{"compound": "ordered MgSe0.25Te0.75", "space_group": "P-4m2, no. 115", "system": "biaxial ε∥ = +0.75%, (100) plane", "method": "HSE06@PBE", "calculated electronic band gap [eV]": 2.91}
{"compound": "WMoCAl", "space_group": "P3m1, no. 156", "system": "in the unit cell of WMoCSi", "method": "DFT-PBEsol", "near-Fermi-level density of states (DOS, window half-width ≈ 0.2 eV) [states/eV per atom]": 0.480, "Fermi-surface average of vF [10⁵ m/s]": 3.846, "direction-averaged Drude plasma frequency [eV]": 4.247, "ab-plane unscreened plasma frequency [eV]": 4.766, "c-axis unscreened plasma energy [eV]": 2.945, "⟨ρλ⟩ (orientational average) [10⁻¹⁶ Ω m²]": 11.73}
{"compound": "ordered AlP0.5Sb0.5", "space_group": "P-4m2, no. 115", "system": "+2.4% uniaxial deformation along [110]", "method": "DFT-PBEsol", "remark": "without LO-TO splitting", "highest Γ-point phonon frequency [1/cm]": 378}
{"compound": "Hg2Pd3VS6", "space_group": "P-3m1, no. 164", "method": "DFT (r2SCAN)", "largest local moment [Bohr magnetons]": 1.69, "volume magnetization μ0M [T]": 0.00, "unsigned degree of spin polarisation at EF [%]": 0.0, "ferromagnetic stabilization energy relative to the lowest competing magnetic order [meV per magnetic atom]": -17}
{"compound": "zinc-blende CuCl", "space_group": "F-43m", "system": "(110) surface, 16.8 Å film", "method": "DFT-PBEsol", "remark": "doubtful: the cells may differ in a second way, such as a distortion that only some of them made, so their differences needn't come from the stated change", "E_surf [J/m²]": -0.15}
{"compound": "InAs", "space_group": "C2/m", "method": "DFT (LDA)", "near-Fermi-level density of states (DOS, window half-width ≈ 0.2 eV) [states/eV per atom]": 0.507, "Fermi-surface average of vF [10⁵ m/s]": 10.77}
{"compound": "Cs2InSbCl6", "space_group": "Fm-3m, no. 225", "method": "r2SCAN+rVV10", "volume [Å³/atom]": 33.9}
{"compound": "RbCeON", "space_group": "R3m, no. 160", "system": "temperature: 300", "method": "Boltzmann equation in PET-OMat (on a structure that the potential relaxed and DFT didn't)", "phonon mean free path at which the normalized cumulative κL reaches 0.5 (BTE with an MLFF, T = 300 K) [nm]": 10.4}